PBEsol gives orthorhombic Li3MgLa2Pd4 (C222, No. 21) a unit cell volume of 389.1 Å³, a number of atoms in the cell of 20 and a volume per atom of 19.45 Å³.

PBEsol predicts that hexagonal ThPdSi (P63mc, No. 186) has a unit cell volume of 123.6 Å³, a number of formula units Z of 2 and a volume per atom of 20.60 Å³.

r2SCAN+rVV10 predicts that orthorhombic CsEuScF7 (Cmcm, No. 63) has a unit cell volume of 663.2 Å³ and a number of atoms in the cell of 40.

PET-OMat-S (machine-learned potential) predicts that orthorhombic MnFe3Co2Ni2 (Fmmm, No. 69) has a unit cell volume of 372.2 Å³ and a number of atoms in the cell of 32.